Calculated properties

Formula	Space group	Case	Functional	Result
CuF5La	C2/c	-	r²SCAN+U	field gradient Vzz (La) -2.71 ×10²¹ V/m²; field gradient's asymmetry (La) 0.26; quadrupole coupling size (La) 13.5 MHz; highest NQR line (La) 2.87 MHz; field gradient Vzz (Cu) 24.7 ×10²¹ V/m²; field gradient's asymmetry (Cu) 0.50
half-Heusler CoSnTa	-	-	GW (G0W0@r²SCAN)	theoretical least direct gap 1.88 eV; quasiparticle weight at valence top 0.70; theoretical band gap with spin-orbit coupling 1.16 eV; theoretical least direct gap with spin-orbit coupling 1.62 eV
MgSe2 (001) surface	Pnnm	outermost layer a half layer of MgSe2, subsurface MgSe2	r2SCAN	theoretical gap at face 1.49 eV
Mn2Pd5Zn	Pbam	-	PBEsol	mean spin polarisation of a current that phonons alone scatter 59 %; largest spin polarisation along any direction of a current that phonons alone scatter 67 %; size of the mean spin polarisation of a current that phonons alone scatter 59 %; phonon-limited resistivity at 300 K along the best direction 4.32 μΩ cm